Calculated properties

When TiVAs2 in P-3m1 is calculated with DFT-r2SCAN, the conventional cell volume (4 atoms) is 69.04 Å³ and the volume per atom is 17.26 Å³. When MgHg4STe4 in Imm2 is calculated with PET-OMat-S (machine-learned potential), the cell volume is 679.6 Å³, the number of formula units Z is 2 and the volume per atom is 33.98 Å³. We ran DFT-r2SCAN on Sr2CuPtO5 in Cmmm and found that its unit cell volume (36 atoms) is 470.2 Å³. When Ta4N5 in I4/m is calculated with DFT-PBE, the unit-cell volume (Z = 2) is 203.6 Å³. We ran revPBE+D3(BJ) on In2BSb3 in P-3m1 and found that its volume of the conventional unit cell (Z = 1) is 137.8 Å³ and its volume per atom is 22.97 Å³. We ran PET-OMat-S (machine-learned potential) on ZnTlGaSe2Te2 in C2 and found that its volume of the unit cell (14 atoms) is 434.6 Å³. We ran DFT-r2SCAN on Cd6Ti6O17(TeO3) in P1 and found that its volume of the conventional unit cell (33 atoms) is 394.7 Å³. We ran DFT (LDA) on La4Sc2O in I4/mmm and found that its unit cell volume is 402.5 Å³ and its number of formula units Z is 2.